Computed values

AlIn3Au4Sr2 (space group P-4m2) by DFT-r2SCAN => mean Bader charge (Sr) 1.45 e, mean Bader charge (Au) -1.33 e, mean Bader charge (In) 0.38 e, mean Bader charge (Al) 1.28 e
Ga2Pd7Sr3 (space group R-3m) by DFT-r2SCAN => mean Bader charge (Sr) 1.35 e, mean Bader charge (Pd) -0.70 e, mean Bader charge (Ga) 0.41 e
Fr2Sr2BiSb (space group P4mm) by r2SCAN+rVV10 => mean Bader charge (Fr) 0.67 e, mean Bader charge (Sr) 1.34 e, mean Bader charge (Bi) -1.98 e, mean Bader charge (Sb) -2.03 e
LaHfFe10 (space group Pmmm) by DFT-r2SCAN => mean Bader charge (La) 1.28 e, mean Bader charge (Hf) 1.61 e, mean Bader charge (Fe) -0.29 e
Pt4BaB4 (space group I4/m) by DFT-r2SCAN => mean Bader charge (Ba) 1.33 e, mean Bader charge (Pt) -0.75 e, mean Bader charge (B) 0.42 e
PdRhMnSc (space group F-43m) by DFT-r2SCAN => mean Bader charge (Sc) 1.61 e, mean Bader charge (Mn) 0.68 e, mean Bader charge (Rh) -1.22 e, mean Bader charge (Pd) -1.07 e
CoRb2O3 (space group Cmce) by r2SCAN+U => mean Bader charge (Rb) 0.85 e, mean Bader charge (Co) 1.67 e, mean Bader charge (O) -1.13 e
PdNi3TiZr2As4 (space group Pm) by DFT-r2SCAN => mean Bader charge (Zr) 1.62 e, mean Bader charge (Ti) 1.44 e, mean Bader charge (Ni) -0.16 e, mean Bader charge (Pd) -0.61 e, mean Bader charge (As) -0.89 e
Ga5MgO8 (space group F-43m) by DFT-r2SCAN => mean Bader charge (Mg) 1.75 e, mean Bader charge (Ga) 1.87 e, mean Bader charge (O) -1.39 e
ordered PdIn0.75Ga0.25 (space group R3) by DFT-r2SCAN => mean Bader charge (Pd) -0.56 e, mean Bader charge (In) 0.60 e, mean Bader charge (Ga) 0.45 e
C18H15NO3 (space group P-1) by r2SCAN+rVV10 => mean Bader charge (C) 0.23 e, mean Bader charge (H) 0.05 e, mean Bader charge (O) -1.20 e, mean Bader charge (N) -1.29 e
Zn8PdCa3 (space group R-3m) by DFT-r2SCAN => mean Bader charge (Ca) 1.34 e, mean Bader charge (Pd) -1.16 e, mean Bader charge (Zn) -0.36 e